Computed values

crystal  symmetry  theory  result
Sr2RuBiO6  Fm-3m  r2SCAN meta-GGA  unit-cell volume 589.4 Å³; number of atoms in the cell 40; volume per atom 14.74 Å³
Rb3La2AuS4  R-3m  r2SCANh  unit-cell volume (hexagonal axes, 30 atoms) 969.6 Å³
ZnIBr  Pmmn, no. 59  r2SCAN+D4  unit-cell volume (Z = 2) 195.1 Å³; volume per atom 32.52 Å³
HfCuRbS<sub>3</sub>  Cmcm, no. 63  r2SCAN meta-GGA  unit-cell volume 537.4 Å³; number of formula units Z 4
Na<sub>2</sub>KSb  R3m, no. 160  WC  unit-cell volume (hexagonal axes, Z = 3) 431.2 Å³
CdRb<sub>2</sub>F<sub>2</sub>Cl<sub>2</sub>  I4/mmm, no. 139  PET-MAD-S 1.6 (machine-learned potential)  unit-cell volume 332.2 Å³; number of formula units Z 2
CdPbNa<sub>2</sub>S<sub>4</sub>  I-4, no. 82  r2SCAN meta-GGA  unit-cell volume (Z = 2) 441.4 Å³; volume per atom 27.59 Å³
PmO<sub>3</sub>H<sub>3</sub>  P6<sub>3</sub>/m, no. 176  r2SCAN meta-GGA  unit-cell volume 130.9 Å³; number of atoms in the cell 14
Ag2HgSnSTe3  Cm  TM  unit-cell volume (Z = 2) 475.9 Å³
Mg3HfTi2Ni6  Cmmm  GGA-PBEsol  unit-cell volume 339.8 Å³; number of atoms in the cell 24; volume per atom 14.16 Å³
BiSc<sub>2</sub>SbO<sub>6</sub>  R3, no. 146  r2SCAN meta-GGA  unit-cell volume (hexagonal axes) 435.5 Å³; number of atoms in the cell 30; volume per atom 14.52 Å³
CaMnBi2  P4/nmm  GGA-PBEsol  unit-cell volume (Z = 2) 208.3 Å³
VZrH<sub>4</sub>  R-3m, no. 166  MACE-MPA-0 (machine-learned potential)  unit-cell volume (hexagonal axes, 18 atoms) 142.8 Å³
Al<sub>2</sub>Ir<sub>3</sub>Ba<sub>3</sub>  P-62m, no. 189  vdW-DF3-opt2  unit-cell volume 215.6 Å³; number of formula units Z 1
Co<sub>5</sub>NiPt<sub>4</sub>  Cmmm, no. 65  r2SCAN meta-GGA  unit-cell volume (20 atoms) 256.9 Å³
AlB2-type TiB2  P6/mmm  GGA-PBE  unit-cell volume (3 atoms) 25.64 Å³; volume per atom 8.548 Å³
Ba2AgMoO6  C2/m  r2SCAN meta-GGA  unit-cell volume (Z = 2) 288.8 Å³
Bi<sub>2</sub>YTe<sub>4</sub>  R-3m, no. 166  rev-vdW-DF2  unit-cell volume (hexagonal axes) 724.7 Å³; number of atoms in the cell 21
Ti<sub>3</sub>TaSi<sub>3</sub>Ge  Pm, no. 6  GGA-PBEsol  unit-cell volume (Z = 1) 118.7 Å³
AlMoSb  I4mm, no. 107  SG4  unit-cell volume (6 atoms) 100.8 Å³
SrBa<sub>3</sub>O<sub>2</sub>I<sub>4</sub>  Cm, no. 8  PBE+D3  unit-cell volume (20 atoms) 683.3 Å³
Cs3PrDy2S6  C2/m  r2SCAN+rVV10  unit-cell volume 707.5 Å³; number of atoms in the cell 24
tetragonal perovskite HfSrO<sub>3</sub>  -  GGA-PBE  unit-cell volume 278.0 Å³; number of formula units Z 4
Mg6Se5S  C2/m  r2SCAN meta-GGA  unit-cell volume (24 atoms) 477.6 Å³